{"compound": "Sr4P2O", "space_group": "P21/m", "method": "r2SCAN+rVV10", "hole mass (along c) [m_e]": 0.24, "hole mass (along b) [m_e]": 1.9, "hole mass (normal to the bc plane) [m_e]": 17}
{"compound": "Ag3Ga(PO4)2", "space_group": "C2/m", "system": "CB electrons", "method": "r2SCAN+SOC", "highest power factor over relaxation time (300 K) [×10¹⁰ W/(m K² s)]": 3.0, "highest power factor over relaxation time (600 K) [×10¹⁰ W/(m K² s)]": 8.1, "highest power factor over relaxation time (900 K) [×10¹⁰ W/(m K² s)]": 14}
{"compound": "Y2MgRu2", "space_group": "C2/c", "method": "r2SCAN meta-GGA", "magnetic moment [μB/atom]": 0.2}
{"compound": "Bi2MoO6", "space_group": "Cmce", "method": "r2SCAN+SOC", "remark": "The undoped crystal's own electrons and holes change the coefficient by 10 μV/K or more up to 10¹⁹ per cm³ at 600 K and up to 10²⁰ at 900 K, and the second set's often at heavier doping and lower temperature too. Those values, of which some even have their sign reversed, hang on the gap, and on giving electrons and holes the same relaxation time. r2SCAN usually makes a gap too narrow", "undoped conductivity over relaxation time (c, 300 K) [×10¹⁸ per Ω m s]": 0.00098, "undoped conductivity over relaxation time (c, 600 K) [×10¹⁸ per Ω m s]": 0.27, "undoped conductivity over relaxation time (c, 900 K) [×10¹⁸ per Ω m s]": 2.0}
{"compound": "AgTaO(SeO3)2", "space_group": "Cmcm", "system": "(100) surface, ending in Se over O, from the bulk band edges", "method": "r2SCAN+rVV10", "surface electron affinity [eV]": 2.5}
{"compound": "La4CoGa12", "space_group": "Im-3m", "method": "r2SCAN meta-GGA", "electrons per atom (filled shells, La 5d)": 2.5, "band centre from the Fermi level (filled shells, La 5d) [eV]": -2.47, "electrons per atom (filled shells, La 4f)": 0.2, "band centre from the Fermi level (filled shells, La 4f) [eV]": -1.44, "electrons per atom (filled shells, Co 3d)": 7.9, "band centre from the Fermi level (filled shells, Co 3d) [eV]": -1.49}
{"compound": "GeNb2Se4", "space_group": "P21/c", "method": "r2SCAN+SOC", "valence spin splitting [meV]": 0.00, "valence spin splitting coefficient α [eV Å]": 0.00, "conduction spin splitting [meV]": 0.00, "conduction spin splitting coefficient α [eV Å]": 0.00}
{"compound": "TaRh", "space_group": "Pmma", "method": "vdW-DF3-opt2", "volume [Å³/atom]": 16}
{"compound": "AgPd2Se3", "space_group": "P-3m1", "method": "r2SCAN meta-GGA", "bulk modulus [GPa]": 62}
{"compound": "CaIn2O4", "space_group": "Fd-3m", "method": "r2SCAN meta-GGA", "mean Bader charge (Ca) [e]": 1.59, "mean Bader charge (In) [e]": 1.92, "mean Bader charge (O) [e]": -1.36}
{"compound": "Sr3PdAs2", "space_group": "Pnma", "method": "r2SCAN+rVV10", "volume [Å³/atom]": 28}
{"compound": "Mn7Ru", "space_group": "Im-3m", "method": "HSE06 hybrid DFT", "remark": "doubtful; without LO-TO splitting", "highest zone-center phonon [cm-1]": 248}
{"compound": "(H3O)SO3F", "space_group": "Pnma", "method": "r2SCAN+rVV10", "density [g/cm³]": 2.23}
{"compound": "CoAs2O6", "space_group": "P-31m", "system": "at 600 K", "method": "r2SCAN+U", "frequency below which heat is carried in 100 nm grains (50%) [cm-1]": 122, "frequency below which heat is carried in 100 nm grains (90%) [cm-1]": 405}
{"compound": "AgIn2", "space_group": "I41/amd", "method": "r2SCAN meta-GGA", "absorption of a small sphere in water (400 to 700 nm) [μm²/μm³]": 8.1, "absorption of a small sphere in water (700 to 1350 nm) [μm²/μm³]": 1.7}
{"compound": "FeNi3", "space_group": "P4/mmm", "method": "MACE-MPA-0 (machine-learned potential)", "remark": "not the ground state", "formation energy [eV/atom]": -0.1}